Computed values

formula  functional  remark  W_sep [J m-2]
R-3m BaGeF6(11-20) covered by P63/mmc Nb2AlC(10-10)  r2SCAN+rVV10  this method failed a lab check: work of separation  0.327